First-principles data

Within HSE06, BaPbTi2O6 in P4mm is found to have a net moment per formula unit of 0.00 μB.

Hf<sub>2</sub>N<sub>2</sub>Se in No. 164 was studied in HSE06, where its net moment per formula unit equals 0.00 μB.

Within r2SCANh, hexagonal BaTiO3 in P63/mmc is found to have a net moment per formula unit of 0.00 μB.

Within r2SCAN, ThFe intermetallic in No. 141 is found to have a net moment per formula unit of 0.00 μB.

Nb<sub>4</sub>Bi<sub>4</sub>O<sub>15</sub>Cl<sub>2</sub> in No. 2 was studied in r2SCAN+D4, where its net moment per formula unit equals 0.00 μB.

Within r2SCAN, Ni<sub>4</sub>Si (nickel silicide) in No. 129 (remark: another spin order may be lower) is found to have a net moment per formula unit of 0.81 μB.

Within r2SCAN, Mg<sub>2</sub>Si<sub>5</sub>N<sub>8</sub> in No. 31 is found to have a net moment per formula unit of 0.00 μB.

Bi<sub>2</sub>Ba<sub>6</sub>AsSe in No. 14 was studied in r2SCAN+rVV10, where its net moment per formula unit equals 0.97 μB.

Within r2SCAN+rVV10, Cr3TiTe8 in R-3m is found to have a net moment per formula unit of 7.62 μB.

Within revPBE, PtVS<sub>2</sub>Se<sub>2</sub> in No. 164 (remark: another spin order may be lower) is found to have a net moment per formula unit of 1.08 μB.

LiBaNiF6 in P-31c was studied in r2SCAN (remark: another spin order may be lower), where its net moment per formula unit equals 1.00 μB.

Ba<sub>2</sub>V<sub>3</sub>O<sub>9</sub> (barium vanadium oxide) in No. 4 was studied in PBEsol+U (remark: other calculations of this phase find no net moment), where its net moment per formula unit equals 1.00 μB.

Within HSE06, RuSrTeO<sub>6</sub> in No. 149 (remark: other calculations of this phase find no net moment) is found to have a net moment per formula unit of 2.00 μB.

Within PBEsol+SOC, NdAlSiGe in P3m1 (remark: another spin order may be lower) is found to have a net moment per formula unit of 3.44 μB.

Within r2SCAN, Hf4Ag3 in I4/mmm is found to have a net moment per formula unit of 0.00 μB.

Within r2SCAN, IrGe<sub>2</sub> (iridium germanide) in No. 225 is found to have a net moment per formula unit of 0.00 μB.